Q: What does r2SCAN+rVV10 give for SmAl3Br12 [P3121]?
A: The volume of the unit cell (Z = 3) is 1660 Å³.

Q: What does r²SCAN give for PaFe4P12 [Im-3]?
A: The conventional cell volume is 466.5 Å³, the number of atoms in the cell is 34 and the volume per atom is 13.72 Å³.

Task: estimate the PBEsol result for HfTiMoCu [P4mm].
Answer: unit cell volume (Z = 1) 63.69 Å³

Q: What does r2SCAN+rVV10 give for Hf4NbSe5Te5 [P3m1]?
A: The conventional cell volume (Z = 1) is 409.7 Å³ and the volume per atom is 27.31 Å³.

Q: What does r2SCAN+rVV10 give for vanadium disulfide [R-3m] (remark: not the ground state; doubtful)?
A: The conventional cell volume (hexagonal axes, Z = 3) is 168.2 Å³.

Q: What does r²SCAN give for FePd8 [I4/mmm]?
A: The unit-cell volume (Z = 2) is 264.2 Å³.

Task: estimate the vdW-DF3-opt2 result for Hg3Sb2I2 [P-1].
Answer: volume of the unit cell (Z = 1) 252.2 Å³

Task: estimate the HSE06 result for MgZn4SeS2Te2 [Cm].
Answer: volume of the conventional unit cell 492.6 Å³, number of formula units Z 2 and volume per atom 24.63 Å³

Q: What does r²SCAN give for Li2MgHgN2 [R3m]?
A: The volume of the conventional unit cell (hexagonal axes) is 210.5 Å³, the number of atoms in the cell is 18 and the volume per atom is 11.69 Å³.

Task: estimate the r2SCAN+rVV10 result for C14H8N6O4Pb [P21212].
Answer: volume of the unit cell 642.8 Å³ and number of formula units Z 2

Q: What does MACE-MPA-0 (machine-learned potential) give for normal spinel Mg2SnO4 [Fd-3m]?
A: The conventional cell volume is 650.8 Å³, the number of formula units Z is 8 and the volume per atom is 11.62 Å³.

Task: estimate the PBEsol result for Nb8Ni [I4/mmm].
Answer: unit-cell volume 301.9 Å³ and number of atoms in the cell 18

Task: estimate the EAM (force field) result for FeNi5 [Cmmm].
Answer: volume of the unit cell (Z = 2) 132.2 Å³

Task: estimate the PET-MAD-S 1.6 (machine-learned potential) result for MgZr2TiBi2 [Immm].
Answer: unit-cell volume (Z = 2) 273.0 Å³ and volume per atom 22.75 Å³

Task: estimate the r2SCAN+U result for BaCoSbO5 [C2/c].
Answer: unit-cell volume (32 atoms) 457.0 Å³

Task: estimate the r2SCAN+U result for HgCoO2 [Fdd2].
Answer: unit cell volume (Z = 8) 532.5 Å³

Q: What does MACE-MPA-0 (machine-learned potential) give for NbZn6Sn [P4/mmm]?
A: The conventional cell volume is 133.0 Å³ and the number of formula units Z is 1.

Q: What does PBEsol give for Pd2Cu2Sn [C2/m]?
A: The cell volume V is 145.0 Å³, the number of atoms in the cell is 10 and the volume per atom is 14.50 Å³.

Q: What does r²SCAN give for Os2Ge3 [P-4c2]?
A: The unit-cell volume is 310.0 Å³ and the number of atoms in the cell is 20.

Task: estimate the r2SCAN+rVV10 result for CuZnIn [Imma].
Answer: unit cell volume 189.4 Å³ and number of atoms in the cell 12

Q: What does r²SCAN give for strontium pyrotantalate [Fd-3m]?
A: The cell volume V (88 atoms) is 1205 Å³.

Task: estimate the HSE12s result for Sc2Ru3Al [Cmmm].
Answer: volume of the conventional unit cell (Z = 2) 180.9 Å³

Task: estimate the PET-OMat-S+D3(BJ) (machine-learned potential) result for Na2TaNO6 [R32].
Answer: volume of the conventional unit cell (hexagonal axes, 30 atoms) 429.0 Å³

Task: estimate the HSEsol result for Ba2Pt2InPbGe4 [P4mm].
Answer: unit cell volume (10 atoms) 230.5 Å³ and volume per atom 23.05 Å³